As2FeAlO6 in R3m was studied in PET-OMat-S (machine-learned potential), where its unit cell volume (hexagonal axes, Z = 3) equals 376.3 Å³. Fe3Al in Fm-3m was studied in LDA, where its unit cell volume equals 173.4 Å³ and its number of atoms in the cell equals 16.